Compound, Symmetry, Method, Result
Sc4Ni5Bi4, "P-43m, cubic", DFT (PBE), volume of the conventional unit cell (Z = 1) 250.9 Å³
rhodium (Rh), "Fm-3m, cubic", DFT (r2SCAN), conventional cell volume (4 atoms) 54.86 Å³
lead borophosphate (PbBPO5), "P3_121, trigonal", hybrid DFT (HSE06), cell volume 288.0 Å³; number of atoms in the cell 24
Nb2CrCo3, "R-3m, rhombohedral", DFT (r2SCAN), "volume of the unit cell (hexagonal axes, 18 atoms) 236.9 Å³"